Computed values

Q: What does LDA give for CdInGaTe4 in I-4?
A: The mean atomic volume is 31.2 Å³ per atom.

Q: What does r2SCAN+rVV10 give for KOH·H2O in Cmc21, No. 36?
A: The formation energy is -1.31 eV atom⁻¹.
As measured, KOH(H2O) (phase not stated) has a formation enthalpy of -179.6 kcal/mol (298 K).

Task: estimate the r2SCAN+rVV10 result for Cs2TeO3 in P321.
Answer: mean atomic volume 25.6 Å³ per atom

Q: What does LDA give for the (110) surface of B2 TiRu in Pm-3m (12.9 Å film)?
A: The electronic density of states near the Fermi level (within about 0.2 eV) is 0.638 states/eV per atom.

Q: What does r²SCAN give for ScWN3 in Pnma, No. 62?
A: The volumetric mass density is 8.28 g/cm^3 and the cohesive energy is 6.35 eV atom⁻¹.

Q: What does HSE06 give for K2BaHgSb2 in Pmc21?
A: The calculated VBM–CBM gap is 0.31 eV.

Q: What does r2SCAN+D4 give for LiBePS4 in I-4, No. 82?
A: The calculated VBM–CBM gap is 3.05 eV.

Q: What does r2SCAN+rVV10 give for SrAg4Sb2 in R-3m, No. 166?
A: The volumetric mass density is 7.86 g/cm^3, the signed distance to the hull of all other phases (positive above) is 16 meV per atom, the cohesive energy is 3.24 eV atom⁻¹ and the N(E_F) is 0.14 per eV per atom.

Task: estimate the r2SCAN+U result for LiBiF4 in P4/nbm, No. 125.
Answer: volumetric mass density 6.32 g/cm^3 and signed distance to the hull of all other phases (positive above) 14 meV per atom

Task: estimate the HSE06 result for In2ZrI6 in I4/m, No. 87.
Answer: calculated VBM–CBM gap 2.48 eV

Q: What does r²SCAN give for Li4(O2)F3 in R-3m (remark: the magnetic order is undecided)?
A: The max. atomic moment is 0.34 μB, the J_s is 0.16 T, the absolute DOS spin polarization at E_F is 100 % and the lowest energy among non-FM spin configurations, referenced to FM is 0.0 meV per magnetic atom.

Q: What does PBEsol give for WMo3 in P4/mmm, No. 123?
A: The mean atomic volume is 15.4 Å³ per atom.

Task: estimate the PBE result for ZrPdSb in Pnma, No. 62.
Answer: total magnetic moment per atom 0.00 μ_B/atom

Task: estimate the r²SCAN result for LiHf2N3 in Cmce, No. 64.
Answer: hole effective mass in the heaviest direction 2.016 m0 and splitting between the top two valence bands at the VBM 0.15 eV

Q: What does GW (G0W0 from PBE) give for zinc-blende AlAs ([001] axis strained uniaxially by +3%)?
A: The calculated smallest direct gap is 2.783 eV.
Measurements on unstrained AlAs (F-43m) find a smallest direct gap of 3.1 eV (0 K, at zone centre).

Task: estimate the r²SCAN result for Mn13ZnSi21P in C2, No. 5.
Answer: volumetric mass density 5.50 g/cm^3 and cohesive energy 4.23 eV atom⁻¹

Task: estimate the LDA result for Sc3ZnC in Pm-3m, No. 221.
Answer: volumetric mass density 4.12 g/cm^3 and N(E_F) 1.31 per eV per atom

Task: estimate the r2SCAN+rVV10 result for monoclinic NbTe2 in C2/m.
Answer: total magnetic moment per atom 0.00 μ_B/atom

Task: estimate the r2SCAN+rVV10 result for Ca(O2)2 in C2/m.
Answer: formation energy -1.24 eV atom⁻¹

Q: What does r2SCAN+rVV10 give for Cs2KBiCl6 in Fm-3m, No. 225?
A: The lowest optic-mode frequency ω_opt,min is -47 cm^-1 and the highest phonon frequency is 288 cm^-1.

Q: What does DD-r2SCANH with spin-orbit coupling give for cubic LiRhO2?
A: The calculated VBM–CBM gap is 3.55 eV.

Q: What does PBEsol give for ScAlN2 in P-4m2, No. 115?
A: The length of lattice vector a is 3.254 Å, the cell length c is 4.649 Å, the volumetric mass density is 3.372 g/cm^3, the average nearest-neighbor distance ⟨d_NN⟩ is 1.967 Å, the shortest Al nearest-neighbour distance is 1.933 Å and the longest Al bond length in the first coordination shell is 1.933 Å.

Task: estimate the PBE result for Na3Au in P63/mcm, No. 193.
Answer: volumetric mass density 3.47 g/cm^3, cohesive energy 1.71 eV atom⁻¹ and N(E_F) 0.40 per eV per atom

Task: estimate the PET-MAD-S 1.6 (machine-learned potential) result for GaBP2 in R3m.
Answer: mean atomic volume 15.7 Å³ per atom

Task: estimate the SCAN result for VCr3 in Fm-3m, No. 225.
Answer: mean atomic volume 11.5 Å³ per atom

Task: estimate the r²SCAN result for FeNiGa2 in Fm-3m, No. 225.
Answer: formation energy -0.18 eV atom⁻¹

Task: estimate the MACE-MPA-0 (machine-learned potential) result for TiRuCN in P3m1, No. 156.
Answer: frequency of the lowest Γ-point optical mode (negative values denote imaginary frequencies) -46.84 cm^-1

Q: What does r2SCAN+rVV10 give for GeSi3As in P-3m1?
A: The total magnetic moment per atom is 0.00 μ_B/atom.

Q: What does SevenNet-l3i5 (machine-learned potential) give for the (100) facet of orthorhombic MgSiN2 (5.3 Å thick film)?
A: The E_surf is 1.78 J/m^2.

Task: estimate the HSE06 result for NaPN2 in Pna21, No. 33.
Answer: calculated VBM–CBM gap 6.00 eV

Task: estimate the PBEsol result for K2NbSbO6 in Fm-3m, No. 225.
Answer: electronic part of the relative permittivity (ε_el) 4.91, frequency of the softest optical mode at the Brillouin-zone center 139 cm^-1, top of the phonon spectrum at Γ with the LO–TO correction applied 845 cm^-1 and mean polar phonon frequency 262 cm^-1

Task: estimate the PBE+D3(BJ) result for SrZn2Sb2 in P-3m1, No. 164.
Answer: electronic density of states near the Fermi level (within about 0.2 eV) 0.035 states/eV per atom